mBEEF predicts that MgCu4Sn-type MgYNi4 has a cell volume (24 atoms) of 333.3 Å³ and a volume per atom of 13.89 Å³.
r2SCAN gives MnPtCuAl (F-43m) a cell volume (16 atoms) of 222.1 Å³ and a volume per atom of 13.88 Å³.
LDA predicts that MnGeCl6 (#146) has a cell volume (hexagonal axes) of 517.3 Å³ and a number of formula units Z of 3.
PBEsol gives Sc2Ta2Al3 (#191) a cell volume (Z = 1) of 124.6 Å³.
r2SCAN gives Pd2CuGa (#123) a cell volume (4 atoms) of 54.99 Å³ and a volume per atom of 13.75 Å³.
PBEsol gives Y2InGaO6 (#146) a cell volume (hexagonal axes) of 381.6 Å³, a number of formula units Z of 3 and a volume per atom of 12.72 Å³.
vdW-DF3-opt2 gives SrCo3Rh2P2 (Cm) a cell volume (Z = 2) of 227.8 Å³.
rev-vdW-DF2 predicts that CaBiS2Br (#12) has a cell volume of 540.3 Å³ and a number of formula units Z of 4.
rSCAN predicts that ReNiAs (#216) has a cell volume (Z = 4) of 177.0 Å³.
PBE gives Cs4KMnS4 (C2/c) a cell volume of 1554 Å³ and a number of atoms in the cell of 40.
SevenNet-0 (machine-learned potential) gives Gd3ZnC (Pm-3m) a cell volume (5 atoms) of 120.0 Å³.
r2SCAN predicts that Ba2SbTaO6 (#12) has a cell volume (20 atoms) of 306.6 Å³ and a volume per atom of 15.33 Å³.